Calculated properties

Sn₄NF₄Cl [Cm]
functional: rVV10
unit cell volume: 439.8 Å³
number of formula units Z: 2
volume per atom: 21.99 Å³

NbCo3 [P63/mmc]
functional: SevenNet-0 (machine-learned potential)
cell volume: 96.78 Å³
number of formula units Z: 2

Ni4SiGe [Pmn21]
functional: r²SCAN
cell volume (12 atoms): 133.6 Å³

Ru₂ZrN [Cmmm]
functional: HSE06
unit cell volume (8 atoms): 109.9 Å³

NaEuOs₄P₄ [Cmmm]
functional: r²SCAN
volume of the unit cell (Z = 2): 332.2 Å³

CsAlO₂ [C2/c]
functional: r²SCAN
cell volume (16 atoms): 327.5 Å³

YbHf₆O₁₀N₂ [P1]
functional: r2SCANh
unit cell volume (Z = 1): 231.2 Å³

SnSiO4 [C2221]
functional: PBE
conventional cell volume: 420.1 Å³
number of atoms in the cell: 24

RuNi [R-3m]
functional: r²SCAN
unit cell volume (hexagonal axes, 6 atoms): 73.01 Å³

spinel CdIn₂O₄ [Fd3̄m]
functional: MACE-MPA-0 (machine-learned potential)
unit cell volume: 809.5 Å³
number of atoms in the cell: 56

In₃Au₂Sb₅ [C2/m]
functional: r²SCAN
unit-cell volume: 522.9 Å³
number of atoms in the cell: 20

K₂NbO₃F [I4mm]
functional: r²SCAN
cell volume V (14 atoms): 214.5 Å³

Sr₄Ga₆O₁₂S [I4̄3m]
functional: PBEsol
unit-cell volume: 850.6 Å³
number of atoms in the cell: 46
volume per atom: 18.49 Å³

anatase-type ZrO₂
functional: rigid-ion Morse (force field)
unit cell volume (Z = 4): 171.0 Å³
volume per atom: 14.25 Å³

Si₄Ge₃C [P4̄3m]
functional: PBEsol
unit cell volume: 144.6 Å³
number of formula units Z: 1
volume per atom: 18.08 Å³

Cu₇Ge [P6̄m2]
functional: r²SCAN
unit cell volume (8 atoms): 94.48 Å³

ordered PbMgS₁.₅Se₀.₅ [Pmm2]
functional: r²SCAN
unit cell volume (8 atoms): 236.3 Å³

Ni₂AuPb [P4/mmm]
functional: PBEsol
volume of the conventional unit cell (Z = 1): 60.06 Å³

MgAl2Se4 [R-3m]
functional: LDA
unit cell volume (hexagonal axes): 491.4 Å³
number of atoms in the cell: 21

Ag₆AlPb [Pmm2]
functional: PBE
cell volume: 152.1 Å³
number of formula units Z: 1
volume per atom: 19.01 Å³

ordered CsMg₀.₅Cd₀.₅P [P4̄m2]
functional: PBEsol
volume of the conventional unit cell: 170.0 Å³
number of atoms in the cell: 6

hexagonal Nd₂O₃
functional: r²SCAN
unit cell volume (5 atoms): 77.45 Å³

KMnW2O8 [P-1]
functional: r2SCAN+U
unit cell volume (24 atoms): 311.3 Å³

ZnInAsTe [R3m]
functional: r²SCAN
unit cell volume (hexagonal axes, 12 atoms): 343.1 Å³